intermetallic FeAl₅ in Pmma
functional: r2SCAN meta-GGA
plasma frequency: 3.54 eV
rms Fermi velocity: 4.86 ×10⁵ m/s
resistivity times mean free path: 21.1 ×10⁻¹⁶ Ω m²
lowest plasma frequency: 2.51 eV
highest plasma frequency: 4.46 eV
resistivity times mean free path along best axis: 14.2 ×10⁻¹⁶ Ω m²

cesium lithium cerium sulfide (CsLiCeS₃) in P2₁/m
functional: r²SCAN+rVV10
field gradient Vzz (Cs): -6.09 ×10²¹ V/m²
field gradient's asymmetry (Cs): 0.72
quadrupole coupling size (Cs): 0.505 MHz
highest NQR line (Cs): 0.102 MHz
field gradient Vzz (Li): 0.051 ×10²¹ V/m²
field gradient's asymmetry (Li): 0.87

hafnium titanium carbide (Hf₂TiC₃) in Pnma
functional: r2SCAN meta-GGA
states at the Fermi level per eV per atom of its element (Hf 5d): 0.073
states at the Fermi level per eV per atom of its element (Ti 3d): 0.13
states at the Fermi level per eV per atom of its element (C 2p): 0.14

intermetallic PdAg₃Au₈ in P-1
functional: r2SCAN meta-GGA
resistivity times mean free path along worst axis: 13.5 ×10⁻¹⁶ Ω m²